Computed values

Formula, Symmetry, Method, Remark, Result
O5 Se1 Ti1, "C2/c, No. 15", r2SCAN meta-GGA, has imaginary modes, ε_inf 4.09; RI 2.02; birefringence magnitude 0.255; normal-incidence reflectivity from ε_∞ 0.114; high-frequency polarizability α_∞ 11.1 Å³ per formula unit; maximum polar-mode LO frequency ω_LO 1033 cm^-1
TiMoCo, Imm2, GGA-PBEsol, without LO-TO splitting, maximum zone-center phonon frequency (no LO-TO splitting) 282 cm^-1
CeRuH4, Cmcm, r2SCAN meta-GGA, -, cohesive energy per atom 3.77 eV per atom; ρ 6.79 g/cc
Ag2 P3, "C2/m, No. 12", r2SCAN meta-GGA, -, n-type DOS effective mass 0.38 m_0; CB effective density of states at 300 K 5.9e+18 cm^-3; energy separation to the next conduction band 0.35 eV; hole effective mass 0.69 m_0; m_h* (DOS) 1.1 m_0; N_v at 300 K 3.1e+19 cm^-3
Ga2 Sn1, "P6₃/mmc, No. 194", r2SCAN meta-GGA, -, bare conduction-electron plasma energy E_p 9.78 eV; lowest of the three principal unscreened plasma energies 9.26 eV; energy of the lowest plasmon mode 13.46 eV; localized surface plasmon resonance quality factor −ε_1/ε_2 at 633 nm 3.5; solar absorptance α_s (opaque) 7 %; daylight transmittance of a 10 nm film 9 %
Ba1 Ir8 P4, "I4/m, No. 87", r2SCAN meta-GGA, -, elastic shear modulus 86.6 GPa; modulus of elasticity 230 GPa; Poisson's ratio 0.33; ρ 14 g/cc; incompressibility K 222 GPa; A^U 0.56
vacancy-ordered double perovskite Rb₂PdI₆, -, r²SCAN+rVV10, -, electric field gradient V_zz at Rb 0.00 ×10²¹ V/m²; electric field gradient V_zz at Pd 0.00 ×10²¹ V/m²; electric field gradient V_zz at I 76.9 ×10²¹ V/m²; asymmetry parameter η of the I EFG tensor 0.00; I quadrupolar coupling magnitude 1279 MHz; highest-frequency I NQR line 384 MHz
Hf3Co2IrGa3, P-62m, r2SCAN meta-GGA, -, E_f -0.6 eV per atom
Bi6 O16 P2 Zr1, "C2, No. 5", r²SCAN+SOC, -, valence-band spin splitting Δ_v 0.00 meV; CB spin splitting 26 meV; linear spin-splitting coefficient of the conduction band 0.37 eV Å
P1 S2 Se2 Y1, "P1̄, No. 2", r²SCAN+rVV10, -, elastic stiffness constant C11 73.9 GPa; elastic stiffness constant C12 15.6 GPa; elastic stiffness constant C13 13.8 GPa; elastic stiffness constant C22 61.9 GPa; elastic stiffness constant C23 12.0 GPa; elastic stiffness constant C33 24.6 GPa
BePtBr6, P-1, r2SCAN meta-GGA, -, bulk modulus 7 GPa
CsNa2GaF6, R3, HSE06 hybrid DFT, -, calculated E_g 8.1 eV